Calculated properties

| crystal | space group | method | result |
|---|---|---|---|
| MgNi$_{4}$Ti | F-43m, #216 | DFT-PBEsol | conventional cell volume (24 atoms) 294.3 Å³; volume per atom 12.26 Å³ |
| FeInMg$_{3}$N$_{4}$ | P-42m, #111 | DFT-r2SCAN | unit cell volume (Z = 1) 126.2 Å³ |
| glaserite-type Cs$_{1.5}$Na$_{0.5}$MoO$_{4}$ | - | DFT-r2SCAN | unit-cell volume (14 atoms) 286.5 Å³ |
| AgBC$_{4}$P$_{4}$ | P-43m, #215 | DFT-r2SCAN | volume of the conventional unit cell (10 atoms) 273.7 Å³ |
| CdSnPAs | R3m | DFT-PBEsol | conventional cell volume (hexagonal axes) 321.9 Å³; number of formula units Z 3; volume per atom 26.83 Å³ |
| CoFe$_{2}$Si | C2/m, #12 | PET-OMat-S (machine-learned potential) | unit-cell volume (Z = 2) 89.46 Å³ |
| CaMgO$_{2}$ | Pmmn, #59 | DFT-PBEsol | unit-cell volume (8 atoms) 92.01 Å³ |
| AlTiZn | P6$_{3}$/mmc, #194 | DFT-PBEsol | unit cell volume (6 atoms) 90.54 Å³ |
| F$_{6}$HfTa | Fm-3m, #225 | MACE-MPA-0 (machine-learned potential) | cell volume 590.8 Å³; number of formula units Z 4 |
| InN$_{5}$Sc$_{3}$Y | Cm, #8 | PET-OMAD-S (machine-learned potential) | volume of the unit cell 241.1 Å³; number of formula units Z 2 |
| Ca2CdBi2 | Cmc21 | MACE-MPA-0 (machine-learned potential) | conventional cell volume (20 atoms) 625.0 Å³ |
| S$_{2}$SrZn | Pca2$_{1}$, #29 | DFT-r2SCAN | unit cell volume 1916 Å³; number of formula units Z 20 |
| NTa$_{2}$ | P-31m, #162 | DFT-r2SCAN | volume of the conventional unit cell 119.5 Å³; number of formula units Z 3 |
| Hf3ZrCl4 | Pm | r2SCAN+D4 | unit cell volume 178.4 Å³; number of atoms in the cell 8 |
| ordered Zn$_{0.75}$Hg$_{0.25}$S$_{0.75}$Se$_{0.25}$ | Amm2, #38 | Stillinger-Weber (force field) | unit cell volume (16 atoms) 350.2 Å³ |
| CrFeNb$_{2}$ | Fm-3m, #225 | DFT-HSE06 | cell volume V 227.3 Å³; number of atoms in the cell 16; volume per atom 14.21 Å³ |
| Cl$_{6}$KRe | R-3, #148 | DFT-r2SCAN | volume of the unit cell (hexagonal axes) 630.3 Å³; number of atoms in the cell 24; volume per atom 26.26 Å³ |
| DyNiPtO4 | P1 | r2SCAN+U | unit-cell volume (63 atoms) 752.2 Å³ |
| BGa$_{4}$In$_{3}$N$_{8}$ | P3m1, #156 | DFT-PBEsol | volume of the conventional unit cell 195.3 Å³; number of atoms in the cell 16 |
| HfTaV4 | P4/mmm | DFT-r2SCAN | volume of the unit cell (Z = 1) 97.32 Å³ |
| MoZn$_{7}$ | Fm-3m, #225 | DFT (LDA) | unit cell volume (Z = 4) 422.4 Å³ |
| MoO$_{8}$W$_{3}$ | P-6m2, #187 | rev-vdW-DF2 | unit cell volume 136.2 Å³; number of formula units Z 1 |
| MgZr2Mo | P4/mmm | TM | conventional cell volume 80.95 Å³; number of atoms in the cell 4; volume per atom 20.24 Å³ |
| IrNbPb | F-43m, #216 | DFT-PBEsol | unit cell volume 244.5 Å³; number of atoms in the cell 12 |